Crystal; Symmetry; Functional; Remark; Result
Co2 F7 K1 Tl2; C2, no. 5; r²SCAN+U shifted to the HSE06 gap; -; "long-wavelength index of refraction 1.75; clamped-ion dielectric permittivity ε(∞) 3.07; n at 589 nm 1.79; birefringence in the long-wavelength limit 0.031; optical birefringence at 589 nm 0.037; Abbe number 30"
Sr(0001)/Zn2SiO4(21-31); -; r²SCAN+rVV10; this method failed a lab check: work of separation; work of separation 2.67 J/m^2